CaAl2Ge2 (space group P-3m1) / DFT (PBEsol) / unit cell volume 105.7 Å³ / number of atoms in the cell 5
AlZr (space group P-3m1) / DFT (PBEsol) / conventional cell volume (4 atoms) 79.44 Å³ / volume per atom 19.86 Å³
RhCo$_{6}$Ni (space group P4/mmm) / DFT (PBEsol) / volume of the conventional unit cell 86.75 Å³ / number of atoms in the cell 8 / volume per atom 10.84 Å³
MgHf$_{2}$C (space group R-3m) / r2SCAN meta-GGA / volume of the conventional unit cell (hexagonal axes, Z = 3) 216.4 Å³ / volume per atom 18.03 Å³
HfZrNbN3 (space group Imm2) / DFT (PBEsol) / unit cell volume (Z = 2) 134.5 Å³
RbAlO$_{2}$ (space group I-42d) / r2SCAN meta-GGA / volume of the conventional unit cell (16 atoms) 247.4 Å³
Li$_{2}$PdSn (space group F-43m) / r2SCAN meta-GGA / conventional cell volume 255.5 Å³ / number of atoms in the cell 16 / volume per atom 15.97 Å³
Zr$_{3}$HfAl$_{2}$C$_{2}$ (space group P-3m1) / DFT (PBEsol) / unit cell volume 269.3 Å³ / number of formula units Z 2